Computed values

HSE06 gives Cu1 La1 O3 (Ama2) a unit cell volume of 276.9 Å³ and a number of atoms in the cell of 20.
LDA predicts that Mo2 Se1 Te3 (Pm) has a cell volume V of 139.9 Å³, a number of formula units Z of 1 and a volume per atom of 23.32 Å³.
r2SCAN+rVV10 predicts that Br6 Pb1 Pd1 (C2/c) has a conventional cell volume (Z = 4) of 934.7 Å³ and a volume per atom of 29.21 Å³.
PBEsol predicts that zinc-blende aluminum monophosphide has a cell volume of 163.6 Å³ and a number of formula units Z of 4.
r2SCAN+rVV10 predicts that I6 Li2 Th1 (P-31m) has a volume of the conventional unit cell of 329.0 Å³ and a number of atoms in the cell of 9.
rev-vdW-DF2 gives Al1 B3 N4 (Pmm2) a unit cell volume (16 atoms) of 154.2 Å³.
PBEsol gives Ni3 Ru5 (Im-3m) a volume of the conventional unit cell of 199.6 Å³ and a number of atoms in the cell of 16.
r2SCANh predicts that As4 Be1 Cd1 (F222) has a unit cell volume (Z = 4) of 512.6 Å³.
PBE+rVV10L predicts that c-boron monophosphide has a cell volume V of 93.52 Å³ and a number of atoms in the cell of 8.
PET-OMat-S (machine-learned potential) gives Fe1 Mn1 Ni1 Pt1 (Pmmm) a volume of the unit cell of 47.66 Å³ and a number of atoms in the cell of 4.
r2SCAN+D4 predicts that β-V2O5 (P21/m) has a unit cell volume (14 atoms) of 158.1 Å³.
r2SCANh predicts that Bi7 In1 O44 Ti16 (P1) has a unit cell volume of 826.2 Å³ and a number of formula units Z of 1.
PBEsol gives In4 Ir1 Sc5 (P4/mmm) a unit cell volume of 205.8 Å³, a number of atoms in the cell of 10 and a volume per atom of 20.58 Å³.
LDA gives As5 Mo3 Ta1 W1 (P3m1) a unit cell volume (Z = 1) of 158.7 Å³ and a volume per atom of 15.87 Å³.
PET-MAD-S 1.6 (machine-learned potential) gives molybdenum diarsenide (C2/m) a cell volume (Z = 4) of 206.2 Å³.
PBE+D3(BJ) gives Mo1 Re1 S2 Se2 (P-6m2) a volume of the unit cell of 107.7 Å³, a number of formula units Z of 1 and a volume per atom of 17.94 Å³.
PBE0 gives Pb2 Se1 Sn1 Te2 (C2) a conventional cell volume of 384.9 Å³, a number of atoms in the cell of 12 and a volume per atom of 32.08 Å³.
vdW-DF3-opt1 gives ordered In0.75Al0.25P0.75As0.25 (Pmm2) a conventional cell volume of 199.3 Å³ and a number of atoms in the cell of 8.
r2SCAN gives CaNi2AgZn2 (P-3m1) a unit-cell volume (6 atoms) of 99.43 Å³.
r2SCAN+rVV10 predicts that Cl1 F2 Rb1 Sn1 (Cm) has a unit-cell volume (Z = 2) of 246.4 Å³.
r2SCAN predicts that Na3Ca2TaO6 (Fddd) has a conventional cell volume (96 atoms) of 1218 Å³.
PET-OMAD-S (machine-learned potential) gives ordered Sn0.125Si0.375Ge0.5 (P-43m) a volume of the conventional unit cell of 182.9 Å³ and a number of atoms in the cell of 8.
PET-OMat-S (machine-learned potential) gives Cu1 Si1 Y1 (P6_3/mmc) a cell volume of 111.2 Å³ and a number of formula units Z of 2.
r2SCAN+U predicts that Ni9 O14 (P-1) has a unit cell volume (Z = 2) of 468.7 Å³.
r2SCAN+D4 gives H1 Sb1 Si2 (Pnma) a unit cell volume (16 atoms) of 342.2 Å³.
PBE gives InAlN2 (P3m1) a unit cell volume (4 atoms) of 53.02 Å³.
MS-B86bl gives Y3AuZn2Al3 (P-62m) a volume of the unit cell (Z = 1) of 184.2 Å³ and a volume per atom of 20.47 Å³.
r2SCAN gives Al3 Os2 (I4/mmm) a cell volume V of 136.6 Å³ and a number of formula units Z of 2.
r2SCAN predicts that cubic perovskite strontium metagermanate has a unit cell volume (Z = 1) of 55.28 Å³.
r2SCAN+rVV10 predicts that La5Sn2Bi2 (Cmce) has a cell volume V (36 atoms) of 1218 Å³.
HSE06 predicts that Hf1 N8 Si5 (I-4) has a conventional cell volume (28 atoms) of 290.6 Å³.
PBEsol gives Al3 B1 P2 Sb2 (Cm) a cell volume V (16 atoms) of 347.7 Å³ and a volume per atom of 21.73 Å³.